Calculated properties

Na3MnCr3Se8 (R-3m) by r²SCAN + spin-orbit coupling → magnetic hardness parameter √(K/(μ₀M_s²)) 1.09, theoretical maximum energy product 36 kJ/m³, spin magnetization μ₀M 0.43 T